Simulation summary

SrCa14Mg (space group P4/mmm)
functional: r2SCAN
elastic constant (C11): 34.8 GPa
elastic constant (C12): 2.1 GPa
elastic constant (C13): 15.9 GPa
elastic constant (C33): 20.3 GPa
elastic constant (C44): 17.8 GPa
elastic constant (C66): 4.7 GPa

Hf2ZrNi4Sb4 (space group I-42m)
functional: r2SCAN+rVV10
mean electron mass: 1.25 electron masses

La2Bi2OS4F (space group P-4m2)
functional: r2SCAN
width of hyperbolic range: 1.46 eV
mean interband ε2 from 800 to 2500 nm: 7.1

Rb2SBr6 (space group Fm-3m)
functional: r2SCAN+rVV10 shifted to the HSE06 gap
direct absorption at 589 nm: 0.00 per μm
efficiency of an ideal solar cell 0.5 μm thick by direct absorption: 12.7 %

CaSn2F6 (space group C2/c)
functional: r2SCAN
electron mass (along c): 1.3 m_e
electron mass (normal to the bc plane): 3.7 m_e
electron mass (along b): 6.2 m_e

AlGaSb (Al content 56.25%)/AlGaSb (Al content 43.75%) (substrate: GaSb(001))
functional: HSE06 with spin–orbit coupling
electron barrier from the first layer into the second: -0.0560 eV
hole barrier from the first layer into the second: -0.0566 eV
calculated first layer's gap: 1.23 eV
calculated second layer's gap: 1.12 eV

Ru2ZnSb (space group Fm-3m)
functional: r2SCAN
states at the Fermi level: 0.30 per eV per atom

lanthanum fluoride molybdate(110) (space group C2/m), outermost layer F, subsurface O, from the bulk band edges
functional: r2SCAN
surface ionization energy: 8.75 eV

Hf6CrMn3Ga2N2 (space group Imma)
functional: r2SCAN+DMFT at 600 K with a fixed double counting, paramagnetic
paramagnet's gap by DMFT: 0.0 eV
instantaneous local moment by DMFT: 2.6 μB

Mg2CdZnSe4 (space group I-42m), Mg vacancy
functional: r2SCAN+rVV10 with HSE06 band edges
remark: further charges may be stable
transition level above valence band (+2/0): 0.59 eV
transition level below conduction band (+2/0): 2.13 eV
transition level above valence band (-1/-2): 1.55 eV
transition level below conduction band (-1/-2): 1.17 eV

MgZnS2(001) (space group P-4m2), outermost layer a half-occupied layer of Zn, subsurface S, from the bulk band edges
functional: HSE06
surface ionization energy: 6.78 eV

Cu2ZnGeSTe3 (space group Cm), +2.4% biaxial strain in the (001) plane
functional: PBEsol
volume: 24.7 Å³ per atom

Ag9Li (space group Pmmm)
functional: PBEsol
energy of formation: -0.04 eV per atom

Ni17Ga6O26 (space group P1), ion: Cu, by: interstitial, directions: 1
functional: a learned potential (on structures that it relaxed and DFT didn't)
migration barrier for interstitial Cu along the easiest path, by a learned potential: 3.21 eV

TaMo2S6, neutral S vacancy (next to 2 Mo and 1 Ta) in a sheet, periodic cell with 27 atoms
functional: LDA
density of states within about 0.4 eV of the Fermi level: 0.295 states/eV per atom

CeAuSb2 (space group P4/nmm)
functional: r2SCAN+rVV10
volume: 25.1 Å³ per atom